Calculated properties

Calculations on NiMnTe6 [R-3] with HSE yield a calculated electronic band gap of 0.00 eV.